Simulation summary

A (101) slab of Al1 Ga1 P2 (I-42d) (top layer half a layer of P, then Ga, P and Al) was studied in r²SCAN, where its lowest empty surface level below the bottom of the conduction band equals 0.40 eV and its tensile surface stress τ averaged over in-plane directions equals 1.6 N/m.
MgAuIn (F-43m) was studied in r²SCAN, where its nearest-neighbour Au–In distance equals 2.79 angstrom and its nearest-neighbour Mg–Au distance equals 2.79 angstrom.
Cu1 Pd6 Ti2 (Fmmm) was studied in r²SCAN, where its CIELAB lightness equals 80, its colour parameter a* equals -1, its CIELAB b* equals 0.00 and its C* (CIELAB color) equals 1.
Within HSE, As2 Mn1 O6 (P-31m) is found to have a theoretical minimum direct band gap of 3.83 eV.
Within r²SCAN, Rh2 Sn1 Y6 (Immm) is found to have a Fermi-level DOS including spin-orbit effects of 0.66 per eV per atom.
H1 O2 Pu1 (P21/m) was studied in r²SCAN, where its hole effective mass along the b axis equals 10 mₑ and its effective mass of holes at 14° to the bc-plane normal equals 48 mₑ.
Cl8 Rb1 Tl2 W1 (P2/m) was studied in r2SCAN+U+rVV10, where its hole effective mass at 3° from [101] equals 0.68 mₑ, its hole effective mass along the b axis equals 0.93 mₑ and its hole effective mass at 16° from [10−1] equals 16 mₑ.
Within r²SCAN, SrAgScF6 (P-31c) is found to have an incompressibility of 57 GPa.